Simulation summary

We ran DD-RSH-CAM on a Zn-on-Se antisite defect in cubic Zn3BeSe4 (space group P-43m) and found that its (1−/2−) double acceptor level above the valence band is 3.41 eV and its (1−/2−) double acceptor level below the conduction band is 0.19 eV.
When Pm at the Ga position in rhombohedral GaAlF6 (space group R-3) is calculated with r2SCAN with HSE06 band edges (remark: further charges may be stable; 4f levels left out), the (1+/0) donor level above the valence band is 2.18 eV, the donor ionization energy (1+/0) is 6.74 eV and the (0/2−) transition level above the valence band is 8.57 eV.
We ran HSE06 hybrid DFT on a defect pair of F at the O position and F at the O position in sinoite (disilicon dinitride oxide) and found that its (2+/0) transition level above the valence band is 3.29 eV, its (2+/0) transition level below the conduction band is 3.31 eV, its (0/2−) transition level above the valence band is 4.48 eV and its (0/2−) transition level below the conduction band is 2.13 eV.
We ran HSE06 hybrid DFT on Yb at the Sc position in a-Sc40O60 (arithmetic mean over sites) (remark: this method failed its lab check; a learned potential made the glass) and found that its acceptor ionization energy (0/1−) is 4.60 eV and its (0/1−) acceptor level below the conduction band is 0.88 eV.
When the Hf vacancy in tetragonal strontium hafnate is calculated with r2SCAN with HSE06 band edges (remark: The perfect crystal gains by a distortion that a defect or a carrier set off in another calculation, so it is probably unstable at 0 K, and these numbers are for the undistorted form), the (0/4−) transition level above the valence band is 1.63 eV and the (0/4−) transition level below the conduction band is 4.10 eV.
We ran r2SCAN with HSE06 band edges on interstitial N in orthorhombic Mg2VN3 (space group Cmc21) and found that its (1+/0) donor level above the valence band is 0.80 eV, its donor ionization energy (1+/0) is 2.25 eV, its acceptor ionization energy (0/1−) is 2.43 eV and its (0/1−) acceptor level below the conduction band is 0.62 eV.
When F on Se's site in SiSe2 (space group P21/c) (site 4e at 0.28 0.03 0.62) is calculated with r2SCAN+rVV10 with HSE06 band edges, the (1+/1−) transition level above the valence band is 1.85 eV and the (1+/1−) transition level below the conduction band is 1.23 eV.
We ran r2SCAN with HSE06 band edges on the O vacancy in scheelite-type rubidium periodate (remark: further charges may be stable) and found that its (1+/0) donor level above the valence band is 1.21 eV and its donor ionization energy (1+/0) is 3.35 eV.
We ran r2SCAN with HSE06 band edges on Cl at the O position in monoclinic Pr2(HPO3)3·H2O (space group P21/c) (Wyckoff position 4e at (0.34, 0.12, 0.8)) (remark: 4f levels left out) and found that its (1+/1−) transition level above the valence band is 4.71 eV and its (1+/1−) transition level below the conduction band is 2.72 eV.
We ran PBE0 on interstitial F in CaF2 (space group Fm-3m) and found that its acceptor ionization energy (0/1−) is 2.36 eV.
We ran r2SCAN with HSE06 band edges on interstitial Ge in orthorhombic magnesium germanium nitride and found that its (2+/0) transition level above the valence band is 2.90 eV and its (2+/0) transition level below the conduction band is 1.24 eV.
When S at the O position in monoclinic calcium peroxide (CaO2) (space group C2/c) is calculated with r2SCAN with HSE06 band edges (remark: further charges may be stable), the (1+/0) donor level above the valence band is 1.06 eV and the donor ionization energy (1+/0) is 4.11 eV.
We ran r2SCAN with HSE06 band edges on the Al vacancy in monoclinic aluminum niobate (space group C2/m) (remark: further charges may be stable) and found that its (2+/1+) double donor level above the valence band is 1.26 eV, its (2+/1+) double donor level below the conduction band is 3.86 eV, its (1+/1−) transition level above the valence band is 1.81 eV, its (1+/1−) transition level below the conduction band is 3.30 eV, its (2−/3−) triple acceptor level above the valence band is 2.42 eV and its (2−/3−) triple acceptor level below the conduction band is 2.70 eV.
When the H vacancy in orthorhombic C2H3ClCuN (space group Pnma) (Wyckoff 4c, x = 0.2, y = 0.25, z = 0.43) is calculated with HSE06 hybrid DFT (remark: The perfect crystal gains by a distortion that a defect or a carrier set off in another calculation, so it is probably unstable at 0 K, and these numbers are for the undistorted form), the acceptor ionization energy (0/1−) is 1.49 eV and the (0/1−) acceptor level below the conduction band is 2.79 eV.
When the Te vacancy in tetragonal Zn2TeSe (space group P-4m2) is calculated with HSE06 hybrid DFT, the (2+/0) transition level above the valence band is 0.93 eV, the (2+/0) transition level below the conduction band is 1.06 eV, the (0/2−) transition level above the valence band is 1.66 eV and the (0/2−) transition level below the conduction band is 0.32 eV.
We ran HSE06 hybrid DFT on a defect pair of Be at the Al position and Be at the Al position in w-aluminum nitride and found that its (1−/2−) double acceptor level above the valence band is 1.89 eV and its (1−/2−) double acceptor level below the conduction band is 3.70 eV.
We ran HSE06 hybrid DFT on an interstitial H atom in tetradymite-type Bi2Te2Se (space group R-3m) and found that its (1+/0) donor level above the valence band is 0.71 eV and its donor ionization energy (1+/0) is 0.00 eV.
When Sb at the Sn position in tetragonal Cu4CdZnSn2S8 (space group P-42m) (crystallographic site 1d, (x, y, z) = (0.5, 0.5, 0)) is calculated with r2SCAN with HSE06 band edges, the (1+/0) donor level above the valence band is 0.69 eV, the donor ionization energy (1+/0) is 0.44 eV, the acceptor ionization energy (0/1−) is 1.06 eV and the (0/1−) acceptor level below the conduction band is 0.08 eV.
When an Ag-on-Bi antisite defect in orthorhombic AgBiSCl2 (space group Cmcm) is calculated with HSE06 hybrid DFT (remark: further charges may be stable), the acceptor ionization energy (0/1−) is 0.00 eV, the (0/1−) acceptor level below the conduction band is 1.96 eV, the (1−/2−) double acceptor level above the valence band is 0.03 eV and the (1−/2−) double acceptor level below the conduction band is 1.93 eV.
We ran r2SCAN+rVV10 with HSE06 band edges on the Se vacancy in cubic HgCd3Se4 (space group P-43m) and found that its (2+/0) transition level above the valence band is 0.69 eV and its (2+/0) transition level below the conduction band is 0.38 eV.
We ran HSE06 hybrid DFT on an O-on-F antisite defect in orthorhombic Sc(TeO3)F (space group Pnna) (remark: further charges may be stable) and found that its acceptor ionization energy (0/1−) is 0.73 eV and its (0/1−) acceptor level below the conduction band is 3.87 eV.
When the B vacancy in monoclinic dicalcium hexaborate (Ca2B6O11) (space group P21/c) (Wyckoff position 4e at (0.2, 0.24, 0.31)) is calculated with HSE06 hybrid DFT (remark: further charges may be stable), the (3+/1+) transition level above the valence band is 0.24 eV, the (3+/1+) transition level below the conduction band is 7.28 eV, the (1+/0) donor level above the valence band is 2.17 eV, the donor ionization energy (1+/0) is 5.35 eV, the acceptor ionization energy (0/1−) is 2.26 eV and the (0/1−) acceptor level below the conduction band is 5.26 eV.
When interstitial Be in tetragonal ZnBeSe2 (space group I-42d) is calculated with HSE06 hybrid DFT, the (2+/0) transition level above the valence band is 2.44 eV, the (2+/0) transition level below the conduction band is 1.17 eV, the acceptor ionization energy (0/1−) is 3.06 eV, the (0/1−) acceptor level below the conduction band is 0.55 eV, the (1−/2−) double acceptor level above the valence band is 3.09 eV and the (1−/2−) double acceptor level below the conduction band is 0.52 eV.
When the N vacancy in monoclinic Zn2Sn2As3N (space group C2) is calculated with HSE06 hybrid DFT (remark: further charges may be stable), the (1+/0) donor level above the valence band is 0.28 eV and the donor ionization energy (1+/0) is 0.00 eV.